Calculated properties

compound	space group	theory	result
TiTa5Nb2	I4/mmm	DFT-r2SCAN	shear modulus of elasticity 54.4 GPa; modulus of elasticity in tension 148 GPa; Poisson's ratio ν 0.37; D_calc 13.2 g/cm^3; bulk modulus B 184 GPa; universal elastic anisotropy (AU) 0.09
Tl2Bi2USe6	C2/m	r2SCAN+rVV10	effective hole mass along a direction 18° from the a axis 2.3 m0; valence-band hole effective mass at an angle of 18° to the reciprocal axis c* 15 m0; mh* along b 22 m0